hybrid DFT (HSE06) predicts that Ba2ScInS5 [Cmc21] has a calculated VBM–CBM gap of 2.83 eV. r2SCAN+rVV10 gives Mo1 Nb2 Te4 [P-3] a volume of 25.4 Å³/atom. optB88-vdW gives Sc2SeS [R-3m] a density of states N(E) averaged over approximately E_F ± 0.2 eV of 0.534 states/eV per atom, a ⟨v_F⟩ of 3.823 10⁵ m/s and a relative total energy (R3m phase taken as zero) of 0.44 meV/atom. DFT (r2SCAN) predicts that YCoH4 [Cmcm] has an Y 4d PDOS per atom integrated over occupied states of 2.0, a DOS-weighted average of E − E_VBM over occupied Y 4d states of -5.10 eV, a Co 3d PDOS per atom integrated over occupied states of 7.9, a DOS-weighted average of E − E_VBM over occupied Co 3d states of -2.82 eV, a H 1s PDOS per atom integrated over occupied states of 1.2 and a DOS-weighted average of E − E_VBM over occupied H 1s states of -6.56 eV. r2SCAN+rVV10 predicts that Cd7Si3Se13 [R3] has a volume of 27.8 Å³/atom. DFT (r2SCAN) predicts that RbSnPO4 [P21/m] has a Rb 4p PDOS per atom integrated over occupied states of 6.0, a DOS-weighted average of E − E_VBM over occupied Rb 4p states of -9.15 eV, a Sn 5s PDOS per atom integrated over occupied states of 1.6, a DOS-weighted average of E − E_VBM over occupied Sn 5s states of -3.49 eV, a Sn 5p PDOS per atom integrated over occupied states of 1.2 and a DOS-weighted average of E − E_VBM over occupied Sn 5p states of -2.75 eV. DFT (r2SCAN) gives Ag1 Mg2 Pd2 Sc5 [P4/mbm] an imaginary dielectric function ε_2 (interband only) at 0.5 eV of 81, an imaginary dielectric function ε_2 (interband only) at 0.75 eV of 53, an imaginary dielectric function ε_2 (interband only) at 1 eV of 33, an imaginary dielectric function ε_2 (interband only) at 1.25 eV of 22, an imaginary dielectric function ε_2 (interband only) at 1.5 eV of 17 and an imaginary dielectric function ε_2 (interband only) at 2 eV of 15. r2SCAN+U+rVV10 predicts that Br5 Ni1 Tl2 [I4mm] has a formation energy from the elements of -0.63 eV per atom. DFT (r2SCAN) gives Sr2RhSbO6 [P21/c] a B/G ratio of 2.24, a longitudinal sound velocity of 6.36 km/s, a shear sound velocity of 3.36 km/s, a Debye sound velocity v_D of 3.76 km/s, a Debye temperature of 481 K and a κ_ph,min of 1.3 W/(m·K). DFT-LDA predicts that the (10-10) face of In2 Sn7 [P-31m] (9.9 Å thick film) (remark: doubtful: the cells may differ in a second way, such as a distortion that only some of them made, so their differences needn't come from the stated change) has a density of states N(E) averaged over approximately E_F ± 0.2 eV of 0.446 states/eV per atom. HSE06 with spin–orbit coupling gives mobile holes (h⁺) in CdI2-type anhydrous magnesium chloride a peak relaxation-time-normalized power factor at 300 K of 9.0 ×10¹⁰ W/(m K² s), a peak relaxation-time-normalized power factor at 600 K of 21 ×10¹⁰ W/(m K² s) and a peak relaxation-time-normalized power factor at 900 K of 38 ×10¹⁰ W/(m K² s). r2SCAN+U predicts that Bi2 Fe1 O6 Ti1 [P2_1/c] has a calculated minimum direct band gap of 1.88 eV and a bandgap calculated with spin–orbit coupling (SOC) of 1.56 eV. PET-OMat-S+D3(BJ) (machine-learned potential) gives Ge2 Mg3 O8 Zn1 [P-3m1] a volume of 11.1 Å³/atom. DFT (r2SCAN) gives B2 Gd1 O6 Sc1 [R-3] a modulus of the scandium nuclear quadrupole coupling e²Qq/h of 8.32 MHz, a highest Sc NQR frequency of 1.78 MHz, an electric field gradient V_zz at B of 2.74 ×10²¹ V/m², a η_Q(B) of 0.00, a modulus of the boron nuclear quadrupole coupling e²Qq/h of 2.69 MHz and a highest B NQR frequency of 1.34 MHz. DFT (r2SCAN) predicts that Ba3Pd2In [P21/c] has a product of resistivity and electron mean free path along the least favourable axis of 65.8 ×10⁻¹⁶ Ω m². r2SCAN with spin–orbit coupling predicts that negative charge carriers (e⁻) in Ca1 O8 S2 Zn1 [C2/m] has a peak relaxation-time-normalized power factor at 300 K of 3.1 ×10¹⁰ W/(m K² s), a peak relaxation-time-normalized power factor at 600 K of 8.3 ×10¹⁰ W/(m K² s) and a peak relaxation-time-normalized power factor at 900 K of 15 ×10¹⁰ W/(m K² s). DFT (r2SCAN) predicts that Pt9Si2Sb [P4/mmm] has an average Bader charge of Pt of -0.33 e, an average Bader charge of Si of 1.00 e and an average Bader charge of Sb of 1.02 e. DFT (r2SCAN) gives Au4ZnIn2Sn3 [P3m1] a volume of 22.7 Å³/atom. DFT (r2SCAN) gives Co2 Ga1 Mo1 [P4/mmm] a formation energy from the elements of -0.06 eV per atom. r2SCAN+U shifted to the HSE06 gap gives As4 Mn3 O16 Zn3 [P2_1/c] a static index of refraction (electronic only) of 1.80, a clamped-ion dielectric permittivity ε(∞) of 3.25, a real part of the complex refractive index at 589 nm of 1.83, an optical birefringence (λ → ∞) of 0.044, an optical anisotropy Δn (589 nm) of 0.048 and a reciprocal dispersive power of 36. DD-RSH-CAM predicts that interstitial Hg in MgHgO2 [R-3m] has a (+/2+) thermodynamic transition level above the valence band edge of 2.85 eV, a (+/2+) thermodynamic transition level below the conduction band edge of 1.45 eV, a (0/+) thermodynamic transition level above the valence band edge of 3.43 eV, a (0/+) thermodynamic transition level below the conduction band edge of 0.87 eV, a (−/0) thermodynamic transition level above the valence band edge of 3.49 eV and a (−/0) thermodynamic transition level below the conduction band edge of 0.81 eV. r2SCAN+rVV10 and r2SCAN gives Ag2 Ba1 Se3 Si1 Te1 [P1] (remark: signs depend on the cell's orientation) a piezoelectric coefficient d11 of 6.1 pC/N, a piezoelectric coefficient d12 of -4.0 pC/N, a piezoelectric coefficient d13 of 2.0 pC/N, a piezoelectric coefficient d14 of 0.3 pC/N, a piezoelectric coefficient d15 of -1.6 pC/N and a piezoelectric coefficient d16 of -1.2 pC/N. DFT (r2SCAN) predicts that Tl in Ir at 500 K has a ΔG_seg at grain boundaries of -1.136 eV, a ΔE_seg (deepest site) of -1.676 eV and a volume change per dissolved impurity atom of 6.525 Å³. DFT (r2SCAN) gives Bi3 Mg2 Nb3 O14 [R-3m] a bulk modulus B_0 of 159 GPa. DFT (r2SCAN) predicts that BaCuAmO2(BO3) [P4bm] has an energy offset ΔE to the next same-spin valence band of 0.00 eV. DFT (r2SCAN) gives Pd1 Sn3 Sr3 [C2/m] a single-crystal elastic constant C11 of 73.5 GPa, a single-crystal elastic constant C12 of 25.4 GPa, a single-crystal elastic constant C13 of 26.2 GPa, a single-crystal elastic constant C22 of 83.8 GPa, a single-crystal elastic constant C23 of 31.4 GPa and a single-crystal elastic constant C33 of 77.6 GPa. DFT (r2SCAN) gives Ga1 Sn1 Sr1 Zn2 [I4mm] (remark: metallic, and in good metals electrons carry most of the heat) a B/G ratio of 1.73, a longitudinal sound velocity of 4.03 km/s, a shear sound velocity of 2.31 km/s, a Debye sound velocity v_D of 2.56 km/s, a Debye temperature of 272 K and a κ_ph,min of 0.61 W/(m·K). DFT (r2SCAN) predicts that Al2 P1 Pd6 [P-62m] has an electronic density of states at the Fermi level N(E_F) of 0.32 per eV per atom. r2SCAN+rVV10 gives C12H20N2OSi [P2_1] a formation energy from the elements of -0.16 eV per atom. DFT (r2SCAN) gives Al2 Pt9 Sc1 [P4/mmm] an average Bader volume of Sc of 9.0 Å³, an average Bader volume of Pt of 17.9 Å³ and an average Bader volume of Al of 5.2 Å³. r2SCAN+rVV10 predicts that Al (111) on As2Se3 (010) (remark: this method failed a lab check: work of separation) has a work of separation per unit area of 0.48 J/m². DFT (PBEsol) gives BaSr2As2 [P-3m1] (remark: doubtful) a hole effective mass m_h* harmonically averaged over directions of 0.590 m_e.